Calculated properties

Within r²SCAN+D3(BJ)-ATM, Sc₂GaAlO₆ in Cm is found to have a cell volume of 217.8 Å³ and a number of formula units Z of 2.